PET-OMAD-S (machine-learned potential) predicts that fluorite CdF2 (Fm-3m) has a unit cell volume of 156.6 Å³ and a number of formula units Z of 4.

GGA-PBEsol predicts that ZnSb2O6 (C2/m) has a unit cell volume of 220.5 Å³ and a number of formula units Z of 2.

HSE06 hybrid DFT predicts that Cu3BO3 (R32) has a unit cell volume (hexagonal axes, Z = 3) of 252.0 Å³.

GGA-PBEsol predicts that VO2 (I41/amd) has a unit cell volume (Z = 4) of 127.4 Å³.

r2SCAN meta-GGA gives cobalt nickel telluride (Co3NiTe8) (R-3) a unit cell volume (hexagonal axes) of 755.3 Å³ and a number of atoms in the cell of 36.

r2SCAN meta-GGA gives palladium boride (PdB) (P63/mmc) a unit cell volume (Z = 2) of 43.00 Å³.

MACE-MPA-0 (machine-learned potential) gives HfTi2PdNi3As4 (Pm) a unit cell volume of 174.4 Å³, a number of atoms in the cell of 11 and a volume per atom of 15.86 Å³.

r2SCAN+rVV10 predicts that sodium aluminum bismuth antimonide (NaAlBiSb3) (Pnma) has a unit cell volume of 742.1 Å³ and a number of atoms in the cell of 24.

r2SCAN meta-GGA predicts that RbBa2Sr2Ca2H5S4 (I4/mmm) has a unit cell volume (32 atoms) of 750.1 Å³ and a volume per atom of 23.44 Å³.

GGA-PBEsol gives barium cobalt oxide (Ba3CoO6) (C2/m) a unit cell volume (20 atoms) of 307.1 Å³.

PET-OMAD-S (machine-learned potential) predicts that potassium palladium carbide (K2PdC2) (P-3m1) has a unit cell volume of 117.1 Å³ and a number of formula units Z of 1.

GGA-PBEsol gives lead zinc mercury telluride (PbZnHgTe3) (Imm2) a unit cell volume of 426.9 Å³ and a number of formula units Z of 2.

HSE06 hybrid DFT predicts that cobalt gallium boride (Co3Ga2B2) (Cmmm) has a unit cell volume of 135.0 Å³ and a number of formula units Z of 2.

rigid-ion Morse (force field) predicts that ZrSiO4 (F-43m) has a unit cell volume of 585.0 Å³ and a number of atoms in the cell of 24.

r2SCAN meta-GGA predicts that In2AlN2Sb (P3m1) has a unit cell volume of 114.8 Å³ and a number of formula units Z of 1.

r2SCAN meta-GGA gives Pd2Ag5Au5 (C2/m) a unit cell volume of 406.1 Å³, a number of atoms in the cell of 24 and a volume per atom of 16.92 Å³.

MACE-MPA-0 (machine-learned potential) predicts that ZnAlAsSe (R3m) has a unit cell volume (hexagonal axes, 12 atoms) of 282.0 Å³.

PBE+U gives lithium chromium titanium oxide (Li3Cr3TiO8) (C2/m) a unit cell volume of 298.5 Å³ and a number of atoms in the cell of 30.

r2SCAN meta-GGA gives copper niobium sulfide (CuNbS3) (Pnma) a unit cell volume (Z = 4) of 425.8 Å³.

r2SCAN meta-GGA predicts that ordered Sr1.5Ca0.5Bi3 (C2) has a unit cell volume of 697.9 Å³, a number of atoms in the cell of 20 and a volume per atom of 34.89 Å³.

r2SCAN meta-GGA gives beryllium tin fluoride (BeSnF4) (P21/m) a unit cell volume (Z = 2) of 173.2 Å³.

r2SCAN meta-GGA gives Al2InB3SbAs5 (Cm) a unit cell volume (Z = 2) of 475.7 Å³.

GGA-PBEsol gives GeS2 (P41212) a unit cell volume of 276.5 Å³ and a number of formula units Z of 4.

r2SCAN+SOC gives RuAg intermetallic (Pm-3m) a unit cell volume of 30.64 Å³ and a number of formula units Z of 1.

r2SCAN meta-GGA gives nickel platinum silicide (Ni2Pt4Si3) (I4/mmm) a unit cell volume (18 atoms) of 257.8 Å³.

r2SCANh gives Mg2SnP2Te (P3) a unit cell volume of 329.6 Å³ and a number of atoms in the cell of 12.

GAM predicts that LaFeGa5 intermetallic (P4/mmm) (remark: not the ground state; doubtful) has a unit cell volume (Z = 1) of 132.5 Å³ and a volume per atom of 18.93 Å³.

GGA-PBEsol predicts that Fe2PtPd intermetallic (Pmmm) has a unit cell volume of 53.18 Å³, a number of formula units Z of 1 and a volume per atom of 13.29 Å³.

r2SCAN meta-GGA predicts that yttrium platinum silicide (Y4Pt3Si) (Pmn21) has a unit cell volume (16 atoms) of 356.2 Å³.

GGA-PBEsol predicts that ordered In0.75Al0.25As0.75P0.25 (R3m) has a unit cell volume (hexagonal axes) of 625.8 Å³ and a number of atoms in the cell of 24.

r2SCAN+D3(BJ)-ATM predicts that CsRb4F5 (C2/m) has a unit cell volume (20 atoms) of 459.8 Å³.

r2SCAN meta-GGA gives PdPt2Ag (P4/mmm) a unit cell volume of 62.20 Å³, a number of formula units Z of 1 and a volume per atom of 15.55 Å³.